When Ca2NiPd3Sb4 in P-4m2 is calculated with r²SCAN, the ε2^inter(0.5 eV) is 98, the ε2^inter(0.75 eV) is 41, the ε2^inter(1 eV) is 29, the ε2^inter(1.25 eV) is 18, the ε2^inter(1.5 eV) is 12 and the ε2^inter(2 eV) is 7.3.

We ran r²SCAN on strontium cobalt silicide (SrCo3Si2) in P6/mmm and found that its ε2^inter(0.5 eV) is 30, its ε2^inter(0.75 eV) is 42, its ε2^inter(1 eV) is 30, its ε2^inter(1.25 eV) is 21, its ε2^inter(1.5 eV) is 16 and its ε2^inter(2 eV) is 13.

When BaSn2P2 in R-3m is calculated with r²SCAN+rVV10, the ε2^inter(3 eV) is 24 and the ε2^inter(5 eV) is 7.0.

We ran r²SCAN on the Ba-Pd-Ag compound BaPd3Ag9 in C2/m and found that its ε2^inter(0.5 eV) is 55, its ε2^inter(0.75 eV) is 41, its ε2^inter(1 eV) is 39, its ε2^inter(1.25 eV) is 21, its ε2^inter(1.5 eV) is 15 and its ε2^inter(2 eV) is 10.

When the Nb-Cr compound Nb2Cr in I4/mmm is calculated with r²SCAN, the ε2^inter(0.5 eV) is 72, the ε2^inter(0.75 eV) is 41, the ε2^inter(1 eV) is 33, the ε2^inter(1.25 eV) is 34, the ε2^inter(1.5 eV) is 36 and the ε2^inter(2 eV) is 32.

When Au8Ga2Si in C2/m is calculated with r²SCAN, the ε2^inter(3 eV) is 7.9 and the ε2^inter(5 eV) is 5.5.

When strontium silver cobalt oxide (SrAg3Co4O12) in Im-3 is calculated with r²SCAN+U, the ε2^inter(3 eV) is 9.7 and the ε2^inter(5 eV) is 3.4.

When yttrium rhodium palladium silicide (YRhPdSi2) in I-4m2 is calculated with r²SCAN, the ε2^inter(3 eV) is 7.9 and the ε2^inter(5 eV) is 6.6.

When the Ti-Ni-Al compound Ti3Ni2Al3 in P-62m is calculated with r²SCAN, the ε2^inter(0.5 eV) is 60, the ε2^inter(0.75 eV) is 43, the ε2^inter(1 eV) is 50, the ε2^inter(1.25 eV) is 47, the ε2^inter(1.5 eV) is 33 and the ε2^inter(2 eV) is 25.

When Y2PdAl in P4/mmm is calculated with r²SCAN, the ε2^inter(3 eV) is 12 and the ε2^inter(5 eV) is 8.3.

When zirconium zinc silicide (Zr2ZnSi) in P21/m is calculated with r²SCAN, the ε2^inter(0.5 eV) is 37, the ε2^inter(0.75 eV) is 25, the ε2^inter(1 eV) is 23, the ε2^inter(1.25 eV) is 18, the ε2^inter(1.5 eV) is 14 and the ε2^inter(2 eV) is 14.

When LuGa2 in Imma is calculated with r²SCAN, the ε2^inter(3 eV) is 20 and the ε2^inter(5 eV) is 8.3.

When the Ca-Y-In compound CaYIn2 in Fm-3m is calculated with r²SCAN, the ε2^inter(0.5 eV) is 21, the ε2^inter(0.75 eV) is 20, the ε2^inter(1 eV) is 17, the ε2^inter(1.25 eV) is 18, the ε2^inter(1.5 eV) is 19 and the ε2^inter(2 eV) is 29.

When niobium nickel silicide (Nb3NiSi3) in C2/m is calculated with r²SCAN, the ε2^inter(0.5 eV) is 67, the ε2^inter(0.75 eV) is 50, the ε2^inter(1 eV) is 37, the ε2^inter(1.25 eV) is 31, the ε2^inter(1.5 eV) is 25 and the ε2^inter(2 eV) is 20.

We ran r²SCAN on Mg14CuGa in P-6m2 and found that its ε2^inter(0.5 eV) is 149, its ε2^inter(0.75 eV) is 114, its ε2^inter(1 eV) is 76, its ε2^inter(1.25 eV) is 59, its ε2^inter(1.5 eV) is 39 and its ε2^inter(2 eV) is 13.

When the Hf-Au-Zn compound HfAu6Zn in C2/m is calculated with r²SCAN, the ε2^inter(0.5 eV) is 62, the ε2^inter(0.75 eV) is 44, the ε2^inter(1 eV) is 40, the ε2^inter(1.25 eV) is 40, the ε2^inter(1.5 eV) is 33 and the ε2^inter(2 eV) is 23.

When chromium nitride (Cr3N2) in R-3c is calculated with r²SCAN, the ε2^inter(3 eV) is 13 and the ε2^inter(5 eV) is 7.3.

When Au4In3Sn in Pmm2 is calculated with r²SCAN, the ε2^inter(0.5 eV) is 120, the ε2^inter(0.75 eV) is 65, the ε2^inter(1 eV) is 51, the ε2^inter(1.25 eV) is 51, the ε2^inter(1.5 eV) is 38 and the ε2^inter(2 eV) is 22.

We ran r²SCAN on holmium nickel phosphide (HoNi2P2) in I4/mmm and found that its ε2^inter(0.5 eV) is 14, its ε2^inter(0.75 eV) is 27, its ε2^inter(1 eV) is 30, its ε2^inter(1.25 eV) is 31, its ε2^inter(1.5 eV) is 19 and its ε2^inter(2 eV) is 13.

When barium zinc indium nitride (Ba2ZnInN) in P21/m is calculated with r²SCAN+rVV10, the ε2^inter(0.5 eV) is 23, the ε2^inter(0.75 eV) is 23, the ε2^inter(1 eV) is 13, the ε2^inter(1.25 eV) is 9.7, the ε2^inter(1.5 eV) is 6.3 and the ε2^inter(2 eV) is 8.3.

We ran r²SCAN on palladium bismuth sulfide (Pd8Bi4S) in Pmm2 and found that its ε2^inter(3 eV) is 13 and its ε2^inter(5 eV) is 6.6.

When the Sr-Pd-In compound SrPd2In2 in I4/mmm is calculated with r²SCAN, the ε2^inter(0.5 eV) is 65, the ε2^inter(0.75 eV) is 65, the ε2^inter(1 eV) is 35, the ε2^inter(1.25 eV) is 22, the ε2^inter(1.5 eV) is 17 and the ε2^inter(2 eV) is 6.7.

We ran r²SCAN on HfPt6Al in P4/mmm and found that its ε2^inter(0.5 eV) is 14, its ε2^inter(0.75 eV) is 22, its ε2^inter(1 eV) is 25, its ε2^inter(1.25 eV) is 25, its ε2^inter(1.5 eV) is 23 and its ε2^inter(2 eV) is 33.

We ran r²SCAN on the Ta-W-Mo compound TaWMo6 in P4/mmm and found that its ε2^inter(3 eV) is 24 and its ε2^inter(5 eV) is 23.